We ran r²SCAN+rVV10 on amorphous Ag₁₁As₃₁S₅₈ (at.%) (remark: a learned potential made the glass; this method failed its lab check; its conductivities tend to be low) and found that its Allen-Feldman thermal conductivity (600 K) is 0.204 W/(m K).

When amorphous SiO₂–ZnO–SrO (58 mol% SiO₂, 33 mol% ZnO, 9 mol% SrO) is calculated with r²SCAN+rVV10 (remark: a learned potential made the glass; this method failed its lab check; its conductivities tend to be low), the Allen-Feldman thermal conductivity (600 K) is 0.752 W/(m K).

We ran r²SCAN+rVV10 on amorphous Ta₂O₅–TiO₂–ZrO₂ (57.5 mol% Ta₂O₅, 29.9 mol% TiO₂, 12.6 mol% ZrO₂) (remark: a learned potential made the glass; this method failed its lab check; its conductivities tend to be low) and found that its Allen-Feldman thermal conductivity (600 K) is 0.857 W/(m K).

When amorphous SiO₀.₈₂N₀.₇₉ is calculated with r²SCAN+rVV10 (remark: a learned potential made the glass; this method failed its lab check; its conductivities tend to be low), the Allen-Feldman thermal conductivity (600 K) is 1.44 W/(m K).

When amorphous Zr51Si49 oxide is calculated with r²SCAN+rVV10 (remark: a learned potential made the glass; this method failed its lab check; its conductivities tend to be low), the Allen-Feldman thermal conductivity (100 K) is 0.406 W/(m K), the Allen-Feldman thermal conductivity (150 K) is 0.558 W/(m K), the Allen-Feldman thermal conductivity (200 K) is 0.665 W/(m K), the Allen-Feldman thermal conductivity (250 K) is 0.742 W/(m K), the Allen-Feldman thermal conductivity (400 K) is 0.877 W/(m K) and the Allen-Feldman thermal conductivity (500 K) is 0.924 W/(m K).

We ran r²SCAN+rVV10 on amorphous Ge₁₃P₁₀Te₃₇S₄₀ (at.%) (remark: a learned potential made the glass; the alloy has partly unmixed; this method failed its lab check; its conductivities tend to be low) and found that its Allen-Feldman thermal conductivity (100 K) is 0.124 W/(m K), its Allen-Feldman thermal conductivity (150 K) is 0.133 W/(m K), its Allen-Feldman thermal conductivity (200 K) is 0.137 W/(m K), its Allen-Feldman thermal conductivity (250 K) is 0.140 W/(m K), its Allen-Feldman thermal conductivity (400 K) is 0.143 W/(m K) and its Allen-Feldman thermal conductivity (500 K) is 0.143 W/(m K).

We ran r²SCAN+rVV10 on amorphous Ga₂O₃–MgO (83.5 mol% Ga₂O₃, 16.5 mol% MgO) (remark: a learned potential made the glass; this method failed its lab check; its conductivities tend to be low) and found that its Allen-Feldman thermal conductivity (600 K) is 1.04 W/(m K).

We ran r²SCAN+rVV10 on amorphous TiO₂–La₂O₃–Nb₂O₅ (88.3 mol% TiO₂, 7.3 mol% La₂O₃, 4.5 mol% Nb₂O₅) (remark: a learned potential made the glass; this method failed its lab check; its conductivities tend to be low) and found that its Allen-Feldman thermal conductivity (100 K) is 0.482 W/(m K), its Allen-Feldman thermal conductivity (150 K) is 0.706 W/(m K), its Allen-Feldman thermal conductivity (200 K) is 0.871 W/(m K), its Allen-Feldman thermal conductivity (250 K) is 0.989 W/(m K), its Allen-Feldman thermal conductivity (400 K) is 1.18 W/(m K) and its Allen-Feldman thermal conductivity (500 K) is 1.24 W/(m K).

When amorphous Al₀.₈₃Hf₀.₁₇O₀.₇₄N₀.₅₆ is calculated with r²SCAN+rVV10 (remark: a learned potential made the glass; this method failed its lab check; its conductivities tend to be low), the Allen-Feldman thermal conductivity (600 K) is 1.37 W/(m K).

We ran r²SCAN+rVV10 on amorphous Sb₄₀P₉Se₅₁ (at.%) (remark: a learned potential made the glass; this method failed its lab check; its conductivities tend to be low) and found that its Allen-Feldman thermal conductivity (600 K) is 0.177 W/(m K).

We ran r²SCAN+rVV10 on amorphous HfO₂–Al₂O₃ (79.5 mol% HfO₂, 20.5 mol% Al₂O₃) (remark: a learned potential made the glass; this method failed its lab check; its conductivities tend to be low) and found that its Allen-Feldman thermal conductivity (600 K) is 1.04 W/(m K).

We ran r²SCAN+rVV10 on amorphous SiO₂–CaO (63 mol% SiO₂, 37 mol% CaO) (remark: a learned potential made the glass; this method failed its lab check; its conductivities tend to be low) and found that its Allen-Feldman thermal conductivity (100 K) is 0.444 W/(m K), its Allen-Feldman thermal conductivity (150 K) is 0.600 W/(m K), its Allen-Feldman thermal conductivity (200 K) is 0.702 W/(m K), its Allen-Feldman thermal conductivity (250 K) is 0.772 W/(m K), its Allen-Feldman thermal conductivity (400 K) is 0.894 W/(m K) and its Allen-Feldman thermal conductivity (500 K) is 0.937 W/(m K).

When amorphous Ge₂₅As₁₄Sb₁₇Se₄₄ (at.%) is calculated with r²SCAN+rVV10 (remark: a learned potential made the glass; this method failed its lab check; its conductivities tend to be low), the Allen-Feldman thermal conductivity (600 K) is 0.172 W/(m K).

We ran r²SCAN+rVV10 on amorphous In₂O₃–SnO₂–ZnO–WO₃ (25 mol% In₂O₃, 28.7 mol% SnO₂, 28.7 mol% ZnO, 17.5 mol% WO₃) (remark: a learned potential made the glass; this method failed its lab check; its conductivities tend to be low) and found that its Allen-Feldman thermal conductivity (600 K) is 0.781 W/(m K).

When amorphous ZrO₂–Ta₂O₅ (83 mol% ZrO₂, 17 mol% Ta₂O₅) is calculated with r²SCAN+rVV10 (remark: a learned potential made the glass; this method failed its lab check; its conductivities tend to be low), the Allen-Feldman thermal conductivity (100 K) is 0.438 W/(m K), the Allen-Feldman thermal conductivity (150 K) is 0.618 W/(m K), the Allen-Feldman thermal conductivity (200 K) is 0.749 W/(m K), the Allen-Feldman thermal conductivity (250 K) is 0.843 W/(m K), the Allen-Feldman thermal conductivity (400 K) is 0.994 W/(m K) and the Allen-Feldman thermal conductivity (500 K) is 1.04 W/(m K).

When amorphous Si64H25C11 at 2.160 g/cm³ is calculated with r²SCAN+rVV10 (remark: a learned potential made the glass; the alloy has partly unmixed; this method failed its lab check; its conductivities tend to be low), the Allen-Feldman thermal conductivity (100 K) is 0.370 W/(m K), the Allen-Feldman thermal conductivity (150 K) is 0.486 W/(m K), the Allen-Feldman thermal conductivity (200 K) is 0.553 W/(m K), the Allen-Feldman thermal conductivity (250 K) is 0.594 W/(m K), the Allen-Feldman thermal conductivity (400 K) is 0.649 W/(m K) and the Allen-Feldman thermal conductivity (500 K) is 0.664 W/(m K).